First-principles data

Sn3TaSe6Te2 [P2/m] / rev-vdW-DF2 / average volume per atom: 28 Å3/atom
Al2LaSi2 [P4/mmm] / r²SCAN / average volume per atom: 19 Å3/atom